| compound | space group | system | theory | remark | result |
|---|---|---|---|---|---|
| VIr5Al4 | P4/mmm | - | r²SCAN | - | bulk elastic modulus 252 GPa |
| Ir3 Zn7 | #12 | - | r²SCAN | - | Ir–Zn nearest-neighbor distance 2.55 angstrom; NN Zn–Zn separation 2.60 angstrom |
| P4/mbm Nb3Si2(100) on F-43m GaN(110) | - | - | r2SCAN+rVV10 | - | shortest interatomic distance across the interface 1.86 angstrom; interface dipole potential -0.95 eV |
| Gd4PtHg2Ga | Pmmm | -2.25% uniaxial strain along [010], other dimensions held | GGA-PBEsol | - | mean density of states in a window of roughly ±0.2 eV centred on EF 0.815 states/eV per atom; spin polarization near EF 2.44 %; largest local magnetic moment (spin contribution) 7.028 μ_B; strain energy per atom 3.412 meV atom⁻¹; σ_uniaxial (tensile > 0) -2.214 GPa |
| Ti3Ru4Zn | R-3m | - | r²SCAN | - | electric field gradient Vzz at Zn 0.05 ×10²¹ V/m²; asymmetry parameter η of the Zn EFG tensor 0.00; magnitude of the Zn quadrupole coupling constant 0.156 MHz; highest pure quadrupole resonance frequency of zinc 0.047 MHz |
| Ag1 Si2 Y2 | #12 | - | r²SCAN | - | shear modulus of elasticity 61.4 GPa; E-modulus 151 GPa; Poisson's ratio σ 0.23; crystal density 5.47 g/cm^3; bulk modulus 93.1 GPa; AU 0.23 |
| Cs3Tl3GeBr8 | R-3m | - | r2SCAN+rVV10 | - | formation energy relative to the convex hull 78 meV atom⁻¹; cohesive energy per atom 2.95 eV/atom; crystal density 4.54 g/cm^3; formation energy per atom including spin-orbit coupling -1.229 eV/atom |
| Al1 Ir1 Sc4 | #216 | - | r²SCAN | - | Sc–Ir nearest-neighbor distance 2.61 angstrom; NN Al–Al separation 2.86 angstrom; Sc–Al nearest-neighbor distance 3.04 angstrom |
| Pd8 Pt1 Sb2 | #12 | - | r²SCAN | - | volume 16 Å3/atom |
| O2 Pb1 Sr1 | #11 | - | r2SCAN+rVV10 | - | in-plane effective electron mass m*e,∥ 0.72 m₀; me* (DOS) 1.1 m₀; NC (300 K) 3e+19 cm^-3; energy difference between the first and second conduction bands 0.89 eV; hole effective mass mp* 2.2 m₀; effective hole mass in the layer plane 1.9 m₀ |
| Cu4ScRh3(SO4)8 | C2/m | - | HSE | - | computed band gap in the presence of spin-orbit coupling 1.98 eV; crystal density 3.48 g/cm^3; energy above the convex hull of competing phases 48 meV atom⁻¹ |
| La2 O2 P1 Pd2 Sb1 | #99 | with the lattice vectors of La2Pd2PAsO2 | SevenNet-0 (machine-learned potential) | doubtful: it relaxed to a cell whose proportions differ from the given one's by over 8% | lowest q = 0 optical phonon frequency ν_opt (minus sign if imaginary) 61.87 cm⁻¹ |